DFT results

formula	space group	method	result
rhombohedral PbInSeI	R3m, #160	r²SCAN+rVV10	average net Bader charge per Pb atom 0.93 e; average net Bader charge per In atom 0.62 e; average net Bader charge per Se atom -0.98 e; average net Bader charge per I atom -0.57 e
cubic Ti$_{4}$Co$_{7}$Ge$_{6}$	Im$\bar{3}$m, #229	r2SCAN	G 107 GPa; modulus of elasticity in tension 267 GPa; Poisson's ratio ν 0.24; density 7.83 g/cm3; bulk modulus 174 GPa; A^U 0.01